Calculated properties

Crystal; Space group; Method; Bulk modulus [GPa]
Bi₃Ca₅; P6₃/mcm; r2SCAN+rVV10; 37
Pr₃SbO₇; Cmcm; r2SCAN; 137
IrRh₅Mo₂; Amm2; r2SCAN; 308
Cr₂Mn₃Te₈; P3̄m1; r2SCAN+rVV10; 40
RuNiS₄; P2₁/c; r2SCAN; 130
Ag₂CoLa₄; C2/m; r2SCAN; 34
Ni₉MnTa₂; P4/mmm; r2SCAN; 219
AgPd₃B; Amm2; r2SCAN; 152
Mo₃Y₂Si₄; P2₁/c; r2SCAN; 164
BiAuCa₂; Fm3̄m; r2SCAN+rVV10; 48
Ta8Nb2CrMo; I4/mmm; SevenNet-0 (machine-learned potential); 206
Fe3Ni4Ir; C2/m; r2SCAN; 215